1. orthorhombic SrBi3CuS6 in Pmc2_1, No. 26: r²SCAN εs 76.3
2. tetragonal BaAg3Si in P4/nmm, No. 129, (2 0 1) face: r²SCAN adsorption energy of the undissociated N2 molecule with the r²SCAN meta-GGA -0.18 eV